Calculations on Co₁₅P₄₉ (R3̄, No. 148) with r2SCAN meta-GGA yield a cell volume V (hexagonal axes) of 2755 Å³, a number of atoms in the cell of 192 and a volume per atom of 14.35 Å³.